Task: estimate the r²SCAN+U result for MgWF6 (space group R-3).
Answer: unit cell volume (hexagonal axes) 321.1 Å³ and number of atoms in the cell 24

Q: What does PET-OMat-S+D3(BJ) (machine-learned potential) give for AlIn3Br12 (space group C2, no. 5)?
A: The unit cell volume is 975.9 Å³, the number of formula units Z is 2 and the volume per atom is 30.50 Å³.

Task: estimate the DFT-PBEsol result for CdSbP (space group I212121, no. 24).
Answer: unit cell volume 306.7 Å³, number of formula units Z 4 and volume per atom 25.56 Å³

Q: What does DFT-r2SCAN give for CsNa2CuTe2 (space group P4mm, no. 99)?
A: The unit cell volume (6 atoms) is 224.8 Å³.

Task: estimate the PET-OMat-S (machine-learned potential) result for Sc5In4Ge (space group P4/mmm, no. 123).
Answer: unit cell volume 218.8 Å³ and number of atoms in the cell 10

Q: What does r²SCAN+D3(BJ) give for BaPt2P (space group Fddd)?
A: The unit cell volume (32 atoms) is 826.2 Å³ and the volume per atom is 25.82 Å³.

Task: estimate the DFT-PBE result for ScTaO4 (scandium orthotantalate) (space group P-4m2, no. 115).
Answer: unit cell volume (6 atoms) 64.81 Å³

Task: estimate the DFT-PBEsol result for SrZrO3 (strontium zirconium oxide) (space group Cmcm, no. 63).
Answer: unit cell volume (Z = 8) 548.3 Å³ and volume per atom 13.71 Å³

Task: estimate the PET-OMat-S (machine-learned potential) result for CrMoCN (space group R3m, no. 160).
Answer: unit cell volume (hexagonal axes, Z = 3) 115.2 Å³

Task: estimate the WC result for AlB2-type zirconium boride.
Answer: unit cell volume (Z = 1) 30.22 Å³

Task: estimate the r²SCAN+rVV10 result for AlNbTe2Br5 (space group C2/m, no. 12).
Answer: unit cell volume 1195 Å³, number of formula units Z 4 and volume per atom 33.20 Å³

Q: What does DFT-r2SCAN give for Co2PdTe4 (space group Fd-3m)?
A: The unit cell volume is 1250 Å³ and the number of atoms in the cell is 56.

Task: estimate the DFT-r2SCAN result for Zr6C5As2 (space group R-3m).
Answer: unit cell volume (hexagonal axes, Z = 3) 567.1 Å³

Task: estimate the MACE-MPA-0 (machine-learned potential) result for Co3Au3PdZn (space group P4mm, no. 99).
Answer: unit cell volume 117.1 Å³, number of atoms in the cell 8 and volume per atom 14.64 Å³

Task: estimate the DFT-PBE result for TiAl (titanium monoaluminide) (space group P-6m2, no. 187).
Answer: unit cell volume (2 atoms) 33.34 Å³

Task: estimate the PET-OMat-S (machine-learned potential) result for MoSbF6 (space group R-3, no. 148) (remark: doubtful: it relaxed to a cell whose proportions differ from the given one's by over 8%).
Answer: unit cell volume (hexagonal axes, Z = 3) 455.9 Å³

Task: estimate the DFT-PBEsol result for Ni4Au2Si7 (space group C2/m, no. 12).
Answer: unit cell volume 355.8 Å³, number of formula units Z 2 and volume per atom 13.68 Å³

Q: What does r²SCAN+rVV10 give for Co3In3P4 (space group Im-3m, no. 229)?
A: The unit cell volume (Z = 4) is 596.4 Å³.

Q: What does DFT-PBEsol give for ordered CaS0.75Se0.25 (space group P4/mmm, no. 123)?
A: The unit cell volume is 184.7 Å³, the number of atoms in the cell is 8 and the volume per atom is 23.09 Å³.

Q: What does r²SCAN+U+rVV10 give for Na2CaMnBr6 (space group R3, no. 146)?
A: The unit cell volume (hexagonal axes) is 855.3 Å³ and the number of formula units Z is 3.

Q: What does DFT-PBEsol give for CrP (chromium(III) phosphide) (space group P-6m2, no. 187)?
A: The unit cell volume is 23.87 Å³ and the number of atoms in the cell is 2.

Q: What does MACE-MPA-0 (machine-learned potential) give for Cd2HgZnS4 (space group Cm, no. 8)?
A: The unit cell volume is 745.1 Å³ and the number of formula units Z is 4.

Q: What does PBE+D3(BJ) give for ReWS4 (space group Pm, no. 6)?
A: The unit cell volume (6 atoms) is 102.6 Å³ and the volume per atom is 17.10 Å³.

Q: What does DFT-PBEsol give for Nb2IrGa3 (space group R-3m, no. 166)?
A: The unit cell volume (hexagonal axes) is 273.3 Å³ and the number of formula units Z is 3.

Q: What does DFT-PBEsol give for Li4MgP2 (space group R-3m)?
A: The unit cell volume (hexagonal axes) is 391.9 Å³, the number of formula units Z is 3 and the volume per atom is 18.66 Å³.

Q: What does DFT-r2SCAN give for Er2LuC2 (space group P21/m, no. 11)?
A: The unit cell volume is 191.4 Å³ and the number of atoms in the cell is 10.

Q: What does r²SCAN+U+rVV10 give for HgCrBr3 (space group R-3, no. 148)?
A: The unit cell volume (hexagonal axes, Z = 6) is 922.5 Å³.

Task: estimate the DFT-HSE06 result for Zn3ScGaO6 (space group R3m).
Answer: unit cell volume (hexagonal axes, Z = 3) 380.5 Å³ and volume per atom 11.53 Å³

Q: What does HSE12s give for BaTa2Se6 (space group P-31m, no. 162)?
A: The unit cell volume (9 atoms) is 271.7 Å³ and the volume per atom is 30.19 Å³.

Task: estimate the rev-vdW-DF2 result for TaMo3Te8 (space group Imm2).
Answer: unit cell volume 612.9 Å³ and number of formula units Z 2

Q: What does DFT-r2SCAN give for breithauptite (nickel monoantimonide) (space group P63/mmc, no. 194)?
A: The unit cell volume (4 atoms) is 68.47 Å³.

Task: estimate the PET-OMat-S+D3(BJ) (machine-learned potential) result for Al4SeS5 (space group Cm, no. 8).
Answer: unit cell volume 396.4 Å³ and number of formula units Z 2